Calculated properties

When O1 S1 Sb1 (#139) is calculated with LDA, the unit-cell volume (12 atoms) is 203.9 Å³.

When copper aluminum selenide (CuAlSe$_{2}$) (#84) is calculated with SOGGA, the volume of the conventional unit cell (8 atoms) is 191.0 Å³ and the volume per atom is 23.88 Å³.

We ran r²SCAN+U on Cr1 Ge2 O6 (#31) and found that its volume of the conventional unit cell (Z = 2) is 168.8 Å³.

We ran HSEsol on I2 Nb1 S2 (#12) and found that its unit cell volume is 589.8 Å³ and its number of formula units Z is 4.

When the Na-Au-Ga compound NaAu$_{3}$Ga$_{2}$ (#191) is calculated with PBE, the unit-cell volume is 123.1 Å³ and the number of atoms in the cell is 6.

We ran PBEsol on barium arsenide (Ba$_{2}$As) (#139) and found that its unit cell volume (12 atoms) is 428.3 Å³.

When aluminum titanium tantalum oxide (AlTiTaO$_{6}$) (#3) is calculated with r2SCAN, the conventional cell volume (Z = 2) is 182.9 Å³.

When HgCd4S2Se3 (Cm) is calculated with r2SCAN, the unit-cell volume is 552.8 Å³ and the number of formula units Z is 2.

When Cu1 Gd2 O14 S2 Te2 (#2) is calculated with r2SCAN, the cell volume V is 286.2 Å³ and the number of atoms in the cell is 21.

When lithium bismuth sulfide (Li$_{5}$BiS$_{4}$) (#10) is calculated with HSE06, the unit cell volume is 179.4 Å³ and the number of formula units Z is 1.

When the Ta-Pt compound TaPt$_{2}$ (#63) is calculated with PBEsol, the conventional cell volume (Z = 4) is 190.2 Å³.

When indium oxide (InO) (#225) is calculated with r2SCAN, the unit-cell volume (64 atoms) is 1031 Å³.

When cobalt vanadium oxide (CoVO$_{4}$) (#9) is calculated with r²SCAN+U, the cell volume (24 atoms) is 223.9 Å³ and the volume per atom is 9.330 Å³.

When H1 S1 Sc1 (#187) is calculated with r²SCAN+D4, the cell volume is 36.93 Å³ and the number of formula units Z is 1.

We ran rVV10 on C1 Te2 (#60) and found that its unit-cell volume (12 atoms) is 404.0 Å³ and its volume per atom is 33.67 Å³.

We ran r2SCAN on calcium magnesium yttrium oxide (CaMgY$_{2}$O$_{8}$) (#8) and found that its unit cell volume (24 atoms) is 307.6 Å³.

We ran r2SCAN on the Pd-Cu-Ga compound PdCu$_{3}$Ga$_{3}$ (#176) and found that its cell volume (14 atoms) is 188.6 Å³.

We ran LDA on Ge1 Si1 (#156) and found that its unit cell volume is 167.3 Å³ and its number of formula units Z is 4.

When Ni2In-type Mg$_{2}$Sn is calculated with r²SCAN+rVV10, the unit-cell volume is 140.1 Å³, the number of atoms in the cell is 6 and the volume per atom is 23.36 Å³.

When hafnium chloride (HfCl$_{2}$) (#160) is calculated with BEEF-vdW, the unit cell volume (hexagonal axes, Z = 3) is 199.1 Å³.

We ran PET-OMat-S (machine-learned potential) on the Mn-Ni compound Mn$_{3}$Ni$_{2}$ (#123) and found that its unit cell volume is 123.3 Å³ and its number of atoms in the cell is 10.

We ran r2SCAN on In2GaAsP2 (I-4m2) and found that its unit cell volume (12 atoms) is 296.0 Å³.

We ran PBE+D3(BJ) on monoclinic As$_{2}$Se$_{3}$ (#14) and found that its cell volume V (20 atoms) is 482.7 Å³ and its volume per atom is 24.14 Å³.

When cobalt chloride (CoCl$_{3}$) (#148) is calculated with vdW-DF2, the cell volume V (hexagonal axes) is 533.1 Å³, the number of atoms in the cell is 24 and the volume per atom is 22.21 Å³.

We ran rev-vdW-DF2 on W2SSe3 (C2/m) and found that its unit cell volume is 480.0 Å³, its number of atoms in the cell is 24 and its volume per atom is 20.00 Å³.

We ran PET-OMat-S (machine-learned potential) on the Rh-Co-Ni-Al compound RhCoNiAl$_{3}$ (#156) and found that its unit-cell volume is 75.03 Å³ and its number of formula units Z is 1.

We ran r2SCAN on scandium silicide (ScSi$_{2}$) (#63) and found that its cell volume V is 201.9 Å³ and its number of formula units Z is 4.

When holmium erbium tantalum boride (Ho$_{3}$Er$_{3}$Ta$_{4}$B$_{20}$) (#65) is calculated with r²SCAN+rVV10, the unit cell volume (60 atoms) is 623.4 Å³.

When the Ni-Li compound Ni$_{5}$Li (#123) is calculated with rev-vdW-DF2, the unit cell volume is 65.81 Å³, the number of formula units Z is 1 and the volume per atom is 10.97 Å³.

We ran PBEsol on rutile HfO2 (P42/mnm) and found that its cell volume V is 74.02 Å³ and its number of atoms in the cell is 6.

We ran PBE on K6 O5 S1 (#157) and found that its unit cell volume (Z = 1) is 250.8 Å³.

We ran vdW-DF2 on beta-PbO$_{2}$ and found that its unit-cell volume (6 atoms) is 95.16 Å³.